* Th3IrTe2 (space group P4/mmm, tetragonal): r2SCAN D_calc 11.74 g/cm^3, energy relative to the most stable decomposition products 346 meV/atom, cohesive energy per atom 5.88 eV/atom, N(EF) 0.90 per eV per atom
* LaHg2 (space group P6/mmm, hexagonal): r2SCAN width of the photon-energy range with hyperbolic dispersion 0.00 eV, mean imaginary part of the interband dielectric function from 800 to 2500 nm 31
* Y5AgZn2 (space group I4/mcm, tetragonal): r2SCAN unscreened Drude plasma frequency ħω_p 2.06 eV, smallest principal Drude plasma energy ħω_p 1.89 eV, lowest volume plasmon energy Ep 12.51 eV, localized surface plasmon resonance quality factor −ε1/ε2 at 633 nm 0.83, solar absorptance at zero transmittance 37 %, light transmittance τv of a 10 nm layer 42 %
* RbSnCl2F (space group P21/m, monoclinic): r2SCAN+rVV10 heat of formation -2.05 eV/atom
* YAu2InGa (space group P4/nmm, tetragonal): r2SCAN imaginary part of the dielectric constant due to interband transitions at 3 eV 14, imaginary part of the dielectric constant due to interband transitions at 5 eV 6.6
* Ti4S5Te3 (space group P3m1): LDA average DOS within approximately ±0.4 eV of the Fermi level 0.485 states/eV per atom
* Ba5In4Te4S7 (space group Imm2), at 300 K: r2SCAN+rVV10 cutoff frequency for 50% of the phonon heat transport in 100 nm grains 41 cm⁻¹, cutoff frequency for 90% of the phonon heat transport in 100 nm grains 103 cm⁻¹
* Zn4S2SeTe (space group I-42m): r2SCAN heat of formation -0.81 eV/atom
* Cs4AgCd3F12 (space group I4/mmm, tetragonal): r2SCAN Curie-Weiss temperature θCW -10 K
* TiNb2Ru2N5 (space group P3m1, trigonal): HSE06 computed E_gap 0.00 eV
* Sr2Pd6ZnAs (space group C2/m, monoclinic): r2SCAN Drude plasma energy ħΩ_p 2.62 eV, vF,rms 4.14 ×10⁵ m/s, product of electrical resistivity ρ and carrier mean free path λ 32.9 ×10⁻¹⁶ Ω m², lowest free-carrier plasma energy 1.72 eV, largest principal plasma frequency 2.98 eV, figure of merit ρλ along the optimal transport axis 25.4 ×10⁻¹⁶ Ω m²
* PbTe2 (space group Pnnm): r2SCAN+rVV10 shifted to the HSE06 gap computed absorption onset relative to the band gap 0.27 eV, direct absorption edge (α = 10 μm⁻¹) 1.02 eV, α at 589 nm (direct transitions only) 27 per μm, theoretical maximum power conversion efficiency of a 0.5 μm thick solar cell from direct absorption 17.5 %